First-principles data

According to LDA, MgZnC in P4222 (remark: doubtful: it includes the strain energy of another functional's geometry) has a ΔE vs. F-43m order of 92.31 meV/atom.